Q: What does r2SCAN give for cubic potassium silicide (space group P4̄3n, no. 218) (absolute temperature 300 K)?
A: The lattice thermal conductivity (kL) is 0.68 W/m-K, the κL (isotopically pure) is 0.68 W/m-K, the phonon thermal conductivity κph in grains of size 100 nm is 0.57 W/m-K, the lattice thermal diffusivity is 0.56 mm²/s, the constant-volume heat capacity is 1.22 MJ/(m³ K) and the heat-capacity-weighted relative anharmonic linewidth (% of phonon frequency) is 3.6.

Task: estimate the HSE06 result for orthorhombic Co₂SrO₃ (space group Cmmm, no. 65) (remark: doubtful: the cell isn't fully relaxed).
Answer: formation enthalpy -1.75 eV per atom

Q: What does HSE06 give for the (10-10) surface of CoMoAs2 (space group P63/mmc) (5.9 Å film)?
A: The calculated VBM–CBM gap is 0.00 eV.

Task: estimate the r2SCAN+rVV10 with HSE06 band edges result for Im-3m Fe(100) on Fm-3m KBr(100) (remark: this method failed a lab check: a barrier's change between two metals on one substrate).
Answer: electron injection barrier 1.45 eV and hole injection barrier 4.07 eV

Q: What does r2SCAN give for CrCoRh4Ga2 (space group P4/mmm)?
A: The net magnetization is 0.56 T and the Fermi-level spin polarization is 75 %.

Task: estimate the HSE06 + spin-orbit coupling result for the InAs₀.₃₁₂₅P₀.₆₈₇₅/Hg₀.₀₆₂₅Cd₀.₉₃₇₅S heterojunction, (110) orientation, at the in-plane lattice constant of InP (remark: this method failed a lab check: barrier for electrons).
Answer: CBO (Hg₀.₀₆₂₅Cd₀.₉₃₇₅S − InAs₀.₃₁₂₅P₀.₆₈₇₅) -0.148 eV

Q: What does r2SCAN+rVV10 give for monoclinic SbTe₃ (space group C2/m, no. 12)?
A: The absorption cross section per particle volume (C_abs/V) for a small sphere immersed in water, 400 to 700 nm is 4.5 μm²/μm³ and the absorption cross section per particle volume (C_abs/V) for a small sphere immersed in water, 700 to 1350 nm is 0.54 μm²/μm³.

Task: estimate the SevenNet-0 (machine-learned potential) result for NbFeSb (space group P63mc) (remark: without LO-TO splitting).
Answer: highest phonon wavenumber at q = 0 (without LO–TO splitting) 230 cm-1

Task: estimate the r2SCAN+rVV10 with HSE06 band edges result for Ni on Sn's site in Cu2MgSnTe4 (space group I-42m) (in the growth that favours it most).
Answer: formation energy (charge +2, Fermi level at VBM) 1.88 eV, formation energy (charge +1, Fermi level at VBM) 1.68 eV, formation energy (charge 0, Fermi level at VBM) 1.29 eV, formation energy (charge -1, Fermi level at VBM) 1.64 eV, formation energy (charge -2, Fermi level at VBM) 2.59 eV and formation energy (charge -3, Fermi level at VBM) 4.25 eV

Q: What does r2SCAN+rVV10 give for monoclinic ZrGaCuTe₃ (space group P2₁/m, no. 11)?
A: The K0 is 36 GPa.

Q: What does r2SCAN give for La5InS8 (space group I-4)?
A: The rate of change of the band gap with pressure is -76.8 meV/GPa, the calculated band gap volume deformation potential is 5.08 eV, the calculated logarithmic volume derivative of the minimum direct bandgap is 3.65 eV and the K is 66.2 GPa.

Task: estimate the r2SCAN result for tetragonal TaCu₂SmSr₂O₈ (space group P4/mmm, no. 123).
Answer: ratio of bulk modulus to shear modulus 1.88, longitudinal elastic wave velocity (vl) 6.02 km s⁻¹, sound velocity vT (shear mode) 3.36 km s⁻¹, Debye velocity 3.74 km s⁻¹, Debye temperature (ΘD) 478 K and minimum lattice thermal conductivity κ_min 1.3 W/m-K

Q: What does r2SCAN give for Nb6MoPt (space group I4/mmm)?
A: The real relative permittivity (n² − k²) at 633 nm is -10 and the dielectric loss factor ε″ at 633 nm wavelength is 31.

Task: estimate the r2SCAN+rVV10 result for monoclinic SnHg₂S (space group P2₁/m, no. 11).
Answer: atomic volume 25.5 Å³/atom

Task: estimate the r2SCAN result for monoclinic Co₃Y₄C₅ (space group C2/m, no. 12).
Answer: θCW 51 K

Q: What does r2SCAN give for tetragonal SnHg₄Se₅ (space group I4/mmm, no. 139)?
A: The lowest q = 0 optical phonon frequency ν_opt (minus sign if imaginary) is 23.86 cm-1.

Q: What does r2SCAN+rVV10 give for monoclinic C₄H₁₄MgN₂O₁₀P₂ (space group P2₁, no. 4)?
A: The shear elastic modulus is 17.4 GPa, the modulus of elasticity is 44.5 GPa, the transverse contraction ratio is 0.28, the mass density is 1.99 g/cm3, the K is 32.4 GPa and the universal anisotropy factor AU is 0.39.

Task: estimate the HSE06 result for monoclinic BiLaKCsSe₄ (space group P2/m, no. 10).
Answer: calculated minimum direct band gap 2.525 eV and orientationally averaged effective hole mass (harmonic average) 0.714 m₀

Q: What does PBEsol give for hexagonal Ga₃Al₃Zn₂Fe (space group P6̄2m, no. 189)?
A: The DOS near EF (about ±0.2 eV) is 0.454 states/eV per atom.

Task: estimate the r2SCAN+rVV10 with HSE06 band edges result for carbon replacing oxygen (CO) in rhombohedral WBi₆O₁₂ (space group R3̄, no. 148) (Wyckoff site 18f, x = 0.04, y = 0.17, z = 0.88, optimal growth conditions for forming this defect) (remark: further charges may be stable).
Answer: formation energy (charge -2, Fermi level at VBM) 8.89 eV

Task: estimate the r2SCAN + spin-orbit coupling result for electron carriers in trigonal HfGa₅La₃O₁₄ (space group P321, no. 150).
Answer: Seebeck coefficient S at T = 900 K and doping concentration 1e+18 cm⁻³ -532 uV/K, Seebeck coefficient S at T = 900 K and doping concentration 1e+19 cm⁻³ -335 uV/K and Seebeck coefficient S at T = 900 K and doping concentration 1e+20 cm⁻³ -154 uV/K

Q: What does PBEsol give for Mg2Cu2HfSiO8 (space group C2/m) (remark: doubtful: the cell and its end members may not have kept one structure)?
A: The ΔE_mix vs. Imma MgCuHfO₄ and Imma MgCuSiO₄ is 36.03 meV per atom.

Q: What does PBEsol give for Al3Cu4 (space group I4/mmm) (+1% uniaxial strain along [001], other dimensions held) (remark: doubtful)?
A: The stress along the uniaxial loading direction (positive for tension) is 2.041 GPa.

Task: estimate the r2SCAN+rVV10 result for a TiAl (101) (P4/mmm)/Gd₂O₃ (110) (Ia3̄) junction.
Answer: minimum distance across the interface d_min 1.84 Å and potential step due to the interface dipole 2.62 eV